Calculated properties

| formula | space group | case | functional | remark | result |
|---|---|---|---|---|---|
| ScOBr | - | neutral V_Br center in a sheet, 24-atom cell | DFT-PBEsol | - | net spin moment of the cell 1 μB; largest spin moment on one atom 0.125 μB |
| La3Ni4As4 | Immm, #71 | - | DFT (r2SCAN) | - | interband ε2 (3 eV) 10; interband ε2 (5 eV) 9.1 |
| goethite (FeO(OH)) | Pnma | at 600 K | r2SCAN+U | - | lattice thermal conductivity 6.3 W/(m K); isotopically pure lattice thermal conductivity 6.3 W/(m K); lattice thermal conductivity in 100 nm grains 4.8 W/(m K); lattice thermal diffusivity 1.6 mm²/s; isochoric heat capacity 3.87 MJ/(m³ K) |
| a-Hf–O (33.3 at.% Hf and 66.7 at.% O) | - | Gd_Hf center, mean over sites | DFT (r2SCAN) | the same calculation in HSE06 failed its lab check; a learned potential made the glass | transition level above valence band (0/-1) 0.53 eV |
| YPd2Ag | Fm-3m, #225 | - | DFT (r2SCAN) | - | colour CIELAB (L*) 67; colour CIELAB (a*) 6; colour CIELAB (b*) -2; colour CIELAB (C*) 6 |
| BaY2PtO5 | P4/mbm, #127 | - | DFT (r2SCAN) | - | bulk modulus 150 GPa |
| Na3P(0001) on a rhombohedral Al2O3(0001) substrate | - | - | r2SCAN+rVV10 | - | work of separation 2.37 J/m²; shortest distance across 2.27 Å; interface dipole -2.14 eV |
| CaAu4Ag2 | I4/mmm, #139 | - | hybrid DFT (HSE06) | - | calculated band gap 0.00 eV |